Simulation summary

With r2SCAN meta-GGA, we obtain for orthorhombic BaSnZr2O6 (Pmm2) a conventional cell volume of 147.8 Å³ and a number of atoms in the cell of 10.